Simulation summary

Calculations on MgTiF6 (space group Fm-3m, cubic) with r2SCAN meta-GGA yield an electronic permittivity of 2.14, a lowest optical vibration at Γ of -33 cm⁻¹ and a highest vibration at Γ, with the longitudinal shift of 738 cm⁻¹.